DFT results

compound & symmetry & functional & result \\
\hline
monoclinic Sn3ZnO4 & Pm, #6 & DFT (LDA) & unit cell volume (8 atoms) 136.2 Å³; volume per atom 17.03 Å³ \\
beta-HgS & F-43m, #216 & PET-OMAD-S (machine-learned potential) & cell volume V (8 atoms) 202.6 Å³; volume per atom 25.33 Å³ \\
monoclinic In3AlTe6 & Cm, #8 & rVV10 & cell volume 677.4 Å³; number of atoms in the cell 20 \\
orthorhombic Fr2Cd2BrCl5 & Amm2, #38 & r2SCAN+rVV10 & cell volume V 617.5 Å³; number of formula units Z 2 \\
monoclinic Ca3Sn5 & P2_1/m, #11 & DFT-r2SCAN & volume of the conventional unit cell 486.1 Å³; number of atoms in the cell 16 \\
tetragonal LaAu2Ge2 & I4/mmm, #139 & DFT-HSE06 & unit cell volume (Z = 2) 209.3 Å³ \\
rhombohedral Co2Cu2Ni3 & R3m, #160 & SevenNet-l3i5 (machine-learned potential) & volume of the conventional unit cell (hexagonal axes) 232.9 Å³; number of atoms in the cell 21 \\
monoclinic YScAg4 & C2/m, #12 & DFT-r2SCAN & unit cell volume 238.9 Å³; number of atoms in the cell 12; volume per atom 19.91 Å³ \\
orthorhombic GeSiC2 & Pmm2, #25 & rev-vdW-DF2 & unit cell volume 117.8 Å³; number of formula units Z 2; volume per atom 14.73 Å³ \\
tetragonal Sr2Zn & I4/mmm, #139 & rMS-RPBEl & unit cell volume 235.3 Å³; number of atoms in the cell 6 \\
monoclinic Sb4S3Te3 & C2/m, #12 & r2SCAN+rVV10 & volume of the unit cell 586.1 Å³; number of formula units Z 2 \\
monoclinic Cs3K2OsO6 & C2/m, #12 & DFT-r2SCAN & cell volume (24 atoms) 467.3 Å³ \\
rhombohedral ScInAl2Se6 & R3, #146 & MACE-MPA-0 (machine-learned potential) & cell volume (hexagonal axes) 692.6 Å³; number of atoms in the cell 30 \\
monoclinic NiPO3 & C2/m, #12 & rev-vdW-DF2 & unit cell volume 213.3 Å³; number of atoms in the cell 20 \\
tetragonal CrRh6Au & P4/mmm, #123 & DFT-PBEsol & unit cell volume 109.1 Å³; number of formula units Z 1 \\
monoclinic Nb5Ta & C2/m, #12 & DFT-PBEsol & cell volume V 210.5 Å³; number of formula units Z 2 \\